[r2SCAN+rVV10 with HSE06 band edges] Pnma LaGaO3(100) on Pnma LaFeO3(100): hole barrier from LaGaO3 into LaFeO3 = -1.08 eV, electron barrier from LaFeO3 into LaGaO3 = 0.767 eV
[r2SCAN+rVV10 with HSE06 band edges] Bi2Te2S(0001) grown on tetragonal HfO2(101): hole barrier from Bi2Te2S into HfO2 = 2.87 eV, electron barrier from HfO2 into Bi2Te2S = -3.20 eV
[r2SCAN+rVV10 with HSE06 band edges] cubic ZnS(110) grown on LaRhO3(100): hole barrier from ZnS into LaRhO3 = -0.832 eV, electron barrier from LaRhO3 into ZnS = 0.426 eV
[r2SCAN+rVV10 with HSE06 band edges] P63/mmc BN(0001) on P63/m Si3N4(0001), fit 2: hole barrier from BN into Si3N4 = 0.189 eV, electron barrier from Si3N4 into BN = -0.0847 eV
[r2SCAN+rVV10 with HSE06 band edges] ScTaO4(110) grown on BaMgF4(010): hole barrier from ScTaO4 into BaMgF4 = 2.75 eV, electron barrier from BaMgF4 into ScTaO4 = -0.925 eV
[r2SCAN+rVV10 with HSE06 band edges] InGaO3(10-12) grown on CaO2(001): hole barrier from InGaO3 into CaO2 = -1.29 eV, electron barrier from CaO2 into InGaO3 = -3.11 eV
[r2SCAN+rVV10 with HSE06 band edges] P-4m2 Ga2AsP(001) [zincblende (100)] on P63/mmc WSe2(0001): hole barrier from Ga2AsP into WSe2 = 0.403 eV, electron barrier from WSe2 into Ga2AsP = 0.747 eV
[r2SCAN+rVV10 with HSE06 band edges] NiF2(100) grown on SnSe(010) (Cmcm): hole barrier from NiF2 into SnSe = -4.16 eV, electron barrier from SnSe into NiF2 = 1.34 eV
[r2SCAN+rVV10 with HSE06 band edges] Fd-3m Ge(110) on P63/mmc CaIn2P2(10-10), fit 2: hole barrier from Ge into CaIn2P2 = -0.0732 eV, electron barrier from CaIn2P2 into Ge = -0.544 eV
[r2SCAN+rVV10 with HSE06 band edges] F-43m CdS(110) on Pnma YScO3(001): hole barrier from CdS into YScO3 = 0.64 eV, electron barrier from YScO3 into CdS = -3.55 eV
[r2SCAN+rVV10 with HSE06 band edges] P-3m1 SnSe2(0001) on P21/c La2SiO5(010): hole barrier from SnSe2 into La2SiO5 = 0.57 eV, electron barrier from La2SiO5 into SnSe2 = -4.40 eV
[r2SCAN+rVV10 with HSE06 band edges] CaO(100) grown on cubic PbTiO3(100): hole barrier from CaO into PbTiO3 = -1.30 eV, electron barrier from PbTiO3 into CaO = 1.31 eV
[r2SCAN+rVV10 with HSE06 band edges] cubic ZrO2(110) grown on InSb(110), lattice match 2: hole barrier from ZrO2 into InSb = -3.32 eV, electron barrier from InSb into ZrO2 = 1.59 eV
[r2SCAN+rVV10 with HSE06 band edges] NiBr2(0001) grown on tetragonal HfO2(101): hole barrier from NiBr2 into HfO2 = 0.71 eV, electron barrier from HfO2 into NiBr2 = -2.31 eV
[r2SCAN+rVV10 with HSE06 band edges] Mg3Sb2(10-11) grown on LiI(100): hole barrier from Mg3Sb2 into LiI = 2.59 eV, electron barrier from LiI into Mg3Sb2 = -1.86 eV
[DFT-HSE06] AgGaS2(110) grown on AgAlS2(110), lattice match 2 (remark: not checked against measurements): hole barrier from AgGaS2 into AgAlS2 = 0.31 eV, electron barrier from AgAlS2 into AgGaS2 = -0.60 eV